First-principles data

## Ca2CuO2Br in R-3m, rhombohedral, keeping the Ca2CuO2Cl lattice
M06 results
computed band gap: 5.21 eV

## LaEuAlO4 in I4mm, temperature: 300
hybrid DFT (HSE06) results
remark: without scattering by spins
lattice thermal conductivity in its best direction at 300 K by the Boltzmann equation in HSE06: 9.54 W/(m K)
mean lattice thermal conductivity with one isotope of each element at 300 K by the Boltzmann equation in HSE06: 8.90 W/(m K)
lattice thermal conductivity along a at 300 K by the Boltzmann equation in HSE06: 9.54 W/(m K)
lattice thermal conductivity along b at 300 K by the Boltzmann equation in HSE06: 9.54 W/(m K)
lattice thermal conductivity along c at 300 K by the Boltzmann equation in HSE06: 7.60 W/(m K)